DFT results

Task: estimate the r2SCAN+rVV10 result for monoclinic C$_{4}$H$_{11}$NO$_{2}$ [#14].
Answer: elastic stiffness C46 -0.7 GPa

Q: What does r2SCAN+rVV10 give for monoclinic CoGeOS [#11] (remark: elastically unstable)?
A: The elastic stiffness C46 is 1.6 GPa.

Task: estimate the DFT-r2SCAN result for rhombohedral InNb$_{3}$O$_{24}$P$_{6}$ [#146].
Answer: elastic stiffness C11 125 GPa, elastic stiffness C12 22.9 GPa, elastic stiffness C13 42.3 GPa, elastic stiffness C33 65.6 GPa, elastic stiffness C44 48.0 GPa and elastic stiffness C14 -11.5 GPa

Q: What does DFT-r2SCAN give for orthorhombic B$_{4}$Se$_{7}$Sr [#31]?
A: The elastic stiffness C11 is 99.7 GPa, the elastic stiffness C12 is 31.8 GPa, the elastic stiffness C13 is 25.5 GPa, the elastic stiffness C22 is 123 GPa, the elastic stiffness C23 is 15.5 GPa and the elastic stiffness C33 is 130 GPa.

Q: What does DFT-r2SCAN give for tetragonal AsCuSiTi [#129]?
A: The elastic stiffness C11 is 254 GPa, the elastic stiffness C12 is 96.5 GPa, the elastic stiffness C13 is 84.0 GPa, the elastic stiffness C33 is 171 GPa, the elastic stiffness C44 is 75.3 GPa and the elastic stiffness C66 is 105 GPa.

Task: estimate the r2SCAN+rVV10 result for orthorhombic stannous chlorofluoride [#62].
Answer: elastic stiffness C11 38.9 GPa, elastic stiffness C12 14.4 GPa, elastic stiffness C13 10.7 GPa, elastic stiffness C22 67.6 GPa, elastic stiffness C23 9.5 GPa and elastic stiffness C33 24.9 GPa

Task: estimate the r2SCAN+U and HSE06 result for monoclinic O$_{3}$TiY [#9].
Answer: elastic stiffness C44 89.7 GPa, elastic stiffness C55 98.8 GPa, elastic stiffness C66 64.4 GPa, elastic stiffness C15 -11.9 GPa, elastic stiffness C25 0.3 GPa and elastic stiffness C35 -5.6 GPa

Q: What does DFT-r2SCAN give for monoclinic Se$_{8}$V$_{5}$ [#12]?
A: The elastic stiffness C44 is 50.7 GPa, the elastic stiffness C55 is 39.8 GPa, the elastic stiffness C66 is 41.2 GPa, the elastic stiffness C15 is 1.2 GPa, the elastic stiffness C25 is -5.4 GPa and the elastic stiffness C35 is 5.8 GPa.

Q: What does DFT-r2SCAN give for orthorhombic HfIrSc$_{2}$ [#63]?
A: The elastic stiffness C11 is 128 GPa, the elastic stiffness C12 is 76.5 GPa, the elastic stiffness C13 is 63.8 GPa, the elastic stiffness C22 is 131 GPa, the elastic stiffness C23 is 64.3 GPa and the elastic stiffness C33 is 112 GPa.

Q: What does DFT-r2SCAN give for Sc4Sb3S [Cmmm]?
A: The elastic stiffness C44 is 36.3 GPa, the elastic stiffness C55 is 69.6 GPa and the elastic stiffness C66 is 34.8 GPa.

Q: What does DFT-r2SCAN give for ZrTa2Ga [Cmcm]?
A: The elastic stiffness C44 is 65.7 GPa, the elastic stiffness C55 is 92.3 GPa and the elastic stiffness C66 is 53.0 GPa.

Q: What does DFT-r2SCAN give for orthorhombic N$_{4}$SiSnZn$_{2}$ [#31]?
A: The elastic stiffness C11 is 333 GPa, the elastic stiffness C12 is 127 GPa, the elastic stiffness C13 is 94.5 GPa, the elastic stiffness C22 is 305 GPa, the elastic stiffness C23 is 98.9 GPa and the elastic stiffness C33 is 361 GPa.

Q: What does DFT-r2SCAN give for orthorhombic MoSnTi$_{2}$ [#63]?
A: The elastic stiffness C44 is 59.4 GPa, the elastic stiffness C55 is 88.2 GPa and the elastic stiffness C66 is 90.6 GPa.

Q: What does r2SCAN+rVV10 give for C6H7Cl2N [P-1]?
A: The elastic stiffness C11 is 24.4 GPa, the elastic stiffness C12 is 8.8 GPa, the elastic stiffness C13 is 8.9 GPa, the elastic stiffness C22 is 28.4 GPa, the elastic stiffness C23 is 21.3 GPa and the elastic stiffness C33 is 38.2 GPa.

Q: What does DFT-r2SCAN give for tetragonal Mo$_{2}$NaO$_{8}$Pu [#82]?
A: The elastic stiffness C11 is 136 GPa, the elastic stiffness C12 is 60.0 GPa, the elastic stiffness C13 is 41.7 GPa, the elastic stiffness C33 is 118 GPa, the elastic stiffness C44 is 27.7 GPa and the elastic stiffness C66 is 45.0 GPa.

Q: What does DFT-r2SCAN give for cubic AuGeSc [#216]?
A: The elastic stiffness C11 is 147 GPa, the elastic stiffness C12 is 89.0 GPa and the elastic stiffness C44 is 62.2 GPa.

Task: estimate the DFT-r2SCAN result for tetragonal ordered Sr$_{0.25}$Ca$_{0.75}$Sn$_{3}$ [#123].
Answer: elastic stiffness C11 78.9 GPa, elastic stiffness C12 33.5 GPa, elastic stiffness C13 33.2 GPa, elastic stiffness C33 78.3 GPa, elastic stiffness C44 28.8 GPa and elastic stiffness C66 29.4 GPa

Q: What does r2SCAN+rVV10 give for rhombohedral AsCaLaTe [#160]?
A: The elastic stiffness C11 is 97.8 GPa, the elastic stiffness C12 is 28.4 GPa, the elastic stiffness C13 is 35.0 GPa, the elastic stiffness C33 is 82.4 GPa, the elastic stiffness C44 is 39.5 GPa and the elastic stiffness C14 is 11.4 GPa.

Q: What does r2SCAN+rVV10 give for monoclinic Br$_{2}$I$_{2}$OW [#12]?
A: The elastic stiffness C46 is 0.5 GPa.

Q: What does r2SCAN+rVV10 give for ikunolite (Bi$_{4}$S$_{3}$) [#166]?
A: The elastic stiffness C11 is 81.6 GPa, the elastic stiffness C12 is 38.0 GPa, the elastic stiffness C13 is 28.8 GPa, the elastic stiffness C33 is 30.9 GPa, the elastic stiffness C44 is 22.0 GPa and the elastic stiffness C14 is 12.5 GPa.

Q: What does r2SCAN+rVV10 give for monoclinic In$_{2}$S$_{5}$ [#9]?
A: The elastic stiffness C44 is 16.0 GPa, the elastic stiffness C55 is 20.5 GPa, the elastic stiffness C66 is 9.7 GPa, the elastic stiffness C15 is -0.1 GPa, the elastic stiffness C25 is -0.1 GPa and the elastic stiffness C35 is -5.9 GPa.

Task: estimate the DFT-r2SCAN result for orthorhombic Ca$_{3}$In$_{2}$Zn [#65].
Answer: elastic stiffness C11 78.5 GPa, elastic stiffness C12 3.7 GPa, elastic stiffness C13 29.9 GPa, elastic stiffness C22 79.7 GPa, elastic stiffness C23 29.1 GPa and elastic stiffness C33 52.0 GPa

Q: What does DFT-r2SCAN give for monoclinic Al$_{5}$Na$_{17}$O$_{16}$ [#8]?
A: The elastic stiffness C44 is 34.3 GPa, the elastic stiffness C55 is 39.8 GPa, the elastic stiffness C66 is 36.9 GPa, the elastic stiffness C15 is 0.0 GPa, the elastic stiffness C25 is -1.9 GPa and the elastic stiffness C35 is -0.1 GPa.

Task: estimate the r2SCAN+U result for monoclinic Fe$_{3}$O$_{16}$P$_{4}$Sb [#6].
Answer: elastic stiffness C11 103 GPa, elastic stiffness C12 15.2 GPa, elastic stiffness C13 28.6 GPa, elastic stiffness C22 99.2 GPa, elastic stiffness C23 8.1 GPa and elastic stiffness C33 114 GPa

Q: What does DFT-r2SCAN give for ErMo2SbO9 [C2/c]?
A: The elastic stiffness C11 is 139 GPa, the elastic stiffness C12 is 44.5 GPa, the elastic stiffness C13 is 31.6 GPa, the elastic stiffness C22 is 83.7 GPa, the elastic stiffness C23 is 36.8 GPa and the elastic stiffness C33 is 75.5 GPa.

Q: What does r2SCAN+U give for PdVF6 [P-1]?
A: The elastic stiffness C24 is -17.5 GPa, the elastic stiffness C25 is 10.1 GPa, the elastic stiffness C26 is 0.7 GPa, the elastic stiffness C34 is -1.3 GPa, the elastic stiffness C35 is -3.5 GPa and the elastic stiffness C36 is -2.1 GPa.

Task: estimate the DFT-r2SCAN result for tetragonal MgPt$_{2}$ScSr [#119].
Answer: elastic stiffness C11 111 GPa, elastic stiffness C12 58.7 GPa, elastic stiffness C13 67.1 GPa, elastic stiffness C33 139 GPa, elastic stiffness C44 26.5 GPa and elastic stiffness C66 45.7 GPa

Task: estimate the DFT-r2SCAN result for Lu3TaO7 [P-1].
Answer: elastic stiffness C45 18.6 GPa, elastic stiffness C46 3.5 GPa and elastic stiffness C56 3.4 GPa

Task: estimate the DFT-r2SCAN result for monoclinic P$_{7}$Pb [#14].
Answer: elastic stiffness C46 3.5 GPa

Q: What does DFT-r2SCAN give for hexagonal Co$_{3}$SiV$_{2}$ [#194]?
A: The elastic stiffness C11 is 345 GPa, the elastic stiffness C12 is 137 GPa, the elastic stiffness C13 is 67.8 GPa, the elastic stiffness C33 is 344 GPa and the elastic stiffness C44 is 105 GPa.

Task: estimate the r2SCAN+U+rVV10 result for orthorhombic Co$_{2}$NiO$_{6}$ [#64] (remark: elastically unstable).
Answer: elastic stiffness C44 -6.7 GPa, elastic stiffness C55 21.0 GPa and elastic stiffness C66 133 GPa

Q: What does DFT-r2SCAN give for orthorhombic GaMg$_{3}$Sn$_{4}$ [#47]?
A: The elastic stiffness C44 is 10.4 GPa, the elastic stiffness C55 is 6.4 GPa and the elastic stiffness C66 is 13.0 GPa.